Simulation summary

Compound & Symmetry & Method & Remark & Bulk modulus divided by modulus of rigidity & Longitudinal sound velocity [km s⁻¹] & Transverse elastic wave velocity v$_t$ [km s⁻¹] & Debye sound velocity v$_D$ [km s⁻¹] & θ$_D$ [K] & Theoretical minimum κ$_L$ [W m-1 K-1] \\
\hline
Al$_4$FeLa & Pmma & r²SCAN & metallic, and in good metals electrons carry most of the heat & 1.37 & 5.91 & 3.59 & 3.97 & 447 & 1.0 \\
Ir$_2$Mg$_2$Si$_3$ & C2/m & r²SCAN & metallic, and in good metals electrons carry most of the heat & 1.91 & 5.56 & 3.08 & 3.43 & 410 & 1.0 \\
AsP$_3$Se$_2$Y$_6$ & C2/m & r²SCAN & metallic, and in good metals electrons carry most of the heat & 1.46 & 5.74 & 3.43 & 3.80 & 395 & 0.85 \\
AgSc$_5$Zn$_4$ & P4/mmm & r²SCAN & metallic, and in good metals electrons carry most of the heat & 1.74 & 5.30 & 3.03 & 3.36 & 377 & 0.89 \\
AuFrH$_3$ & I4/mmm & r²SCAN & - & 1.94 & 1.81 & 1.00 & 1.11 & 122 & 0.29 \\
TiRuIrIn & F-43m & r²SCAN & - & 2.05 & 5.49 & 2.99 & 3.33 & 398 & 1.0 \\
hexagonal EuH$_3$O$_3$ & - & r²SCAN & - & 2.79 & 4.54 & 2.24 & 2.51 & 358 & 1.1 \\
C$_{10}$H$_8$CoN$_2$S$_2$ & C2/c & r2SCAN+rVV10 & - & 1.99 & 3.85 & 2.11 & 2.36 & 308 & 0.87 \\
CaMnSn & P4/nmm & r²SCAN & - & 1.43 & 4.46 & 2.69 & 2.97 & 302 & 0.64 \\
RhPtIn4 & P4/mmm & r²SCAN & metallic, and in good metals electrons carry most of the heat & 3.43 & 3.91 & 1.79 & 2.02 & 216 & 0.54 \\
Ga$_2$MgSc & P4/mmm & r²SCAN & metallic, and in good metals electrons carry most of the heat & 1.22 & 5.68 & 3.55 & 3.91 & 445 & 1.0 \\
Ca$_6$GeO$_8$ & Fm$\bar{3}$m & r²SCAN & - & 1.53 & 7.84 & 4.63 & 5.13 & 636 & 1.7 \\